## HfAg3 (space group P4/nmm)
SG4 results
density of states within about 0.4 eV of the Fermi level: 0.354 states/eV per atom

## Al₉NbTa₂ (space group I4/mmm, no. 139), Pb_Al defect (site 4 of 4), site fraction 1/36
r2SCAN+rVV10 results
density of states within about 0.4 eV of the Fermi level: 0.158 states/eV per atom

## ZnCuSr (space group P6̄2m, no. 189)
r2SCAN results
density of states within about 0.4 eV of the Fermi level: 0.561 states/eV per atom

## AuPt₂Sc₃ (space group P4/mmm, no. 123)
HISS results
density of states within about 0.4 eV of the Fermi level: 0.403 states/eV per atom

## TaNb2WS8 (space group R3m), Se substituting for S (site 5 of 8), 1 in 24
optB88-vdW results
density of states within about 0.4 eV of the Fermi level: 0.534 states/eV per atom

## Ba2PtCu (space group R3m)
rVV10 results
density of states within about 0.4 eV of the Fermi level: 0.742 states/eV per atom

## CoTaTe₂ (space group P2₁/c, no. 14), under an applied pressure of 6 GPa
GAM results
density of states within about 0.4 eV of the Fermi level: 0.739 states/eV per atom

## Pd₂InMg₄Sr (space group Immm, no. 71)
optB88-vdW results
density of states within about 0.4 eV of the Fermi level: 0.495 states/eV per atom

## Li2MgIn (space group Fm-3m), Cu substituting for Li, 1 in 16
HSE03 results
density of states within about 0.4 eV of the Fermi level: 0.259 states/eV per atom

## Zr₂TiHfSe₂Te₆ (space group P1, no. 1)
r2SCAN+D3(BJ)-ATM results
density of states within about 0.4 eV of the Fermi level: 0.271 states/eV per atom

## La2Ag3Al (space group Fmmm), +2.25% shear strain between [001] and [010]
PBEsol results
density of states within about 0.4 eV of the Fermi level: 0.737 states/eV per atom
energy relative to the unstrained cell: 1.220 meV/atom
shear stress: 0.757 GPa

## BaMoSbO6 (space group P312)
HSE12 results
density of states within about 0.4 eV of the Fermi level: 0.191 states/eV per atom

## Cd₂Pd₃Ni₃ (space group P3̄m1, no. 164), m/n superlattice, m = 2, n = 2
rev-vdW-DF2 results
density of states within about 0.4 eV of the Fermi level: 0.993 states/eV per atom
spin polarisation near the Fermi level: -38.70 %
largest spin moment on one atom: 0.516 μB

## CoHfSr₄O₈ (space group Cmmm, no. 65), Oᵢ× defect, 28-site supercell
PBEsol results
density of states within about 0.4 eV of the Fermi level: 0.311 states/eV per atom
spin polarisation near the Fermi level: -69.11 %
net spin moment of the cell: 2 μB
largest spin moment on one atom: 0.732 μB

## GaZn₂Ca₃ (space group P3̄m1, no. 164), -0.5% (101̄0) biaxial strain
r2SCAN results
density of states within about 0.4 eV of the Fermi level: 0.532 states/eV per atom
energy relative to the unstrained cell: 0.452 meV/atom
mean in-plane stress, positive in tension: -0.423 GPa

## In₂Au₃Pd₂Ni₂ (space group P1̄, no. 2), P1̄ chemical order, 43% hetero-pairs
PBEsol results
density of states within about 0.4 eV of the Fermi level: 0.482 states/eV per atom
energy relative to the Cm order: -15.44 meV/atom